K3BaMgSn (space group P4/nmm) by DFT (r2SCAN) → unit cell volume 651.0 Å³, number of atoms in the cell 12
Cd3InGa2P3Se3 (space group Cm) by DFT (r2SCAN) → unit cell volume 599.7 Å³, number of formula units Z 2, volume per atom 24.99 Å³
NaIn2GaSe3 (space group Pnnm) by HSE06+D3 → unit cell volume 677.6 Å³, number of formula units Z 4
BeSiAs2 (space group Pna2_1) by SevenNet-0 (machine-learned potential) → unit cell volume (Z = 4) 309.4 Å³
LaRh2P2 (space group P4/nmm) by DFT (r2SCAN) → unit cell volume 169.5 Å³, number of atoms in the cell 10
4H-ZnS (space group P63mc) by Stillinger-Weber (force field) → unit cell volume 158.0 Å³, number of formula units Z 4
Ti8MnWCo2 (space group C2/m) by DFT (LDA) → unit cell volume (24 atoms) 332.1 Å³, volume per atom 13.84 Å³
Sn5GeSe6 (space group C2/m) by DFT (r2SCAN) → unit cell volume (Z = 2) 634.9 Å³
Pb2SbCl (space group P4/mmm) by PET-MAD-S 1.6 (machine-learned potential) → unit cell volume (4 atoms) 127.3 Å³, volume per atom 31.83 Å³
Ce8TaS17 (space group C2/m) by DFT (r2SCAN) → unit cell volume (Z = 2) 1213 Å³, volume per atom 23.33 Å³
Sc2S2Te (space group P-3m1) by optB88-vdW → unit cell volume 114.6 Å³, number of formula units Z 1
Re3S4Br (space group P-1) by r²SCAN+rVV10 → unit cell volume (16 atoms) 343.8 Å³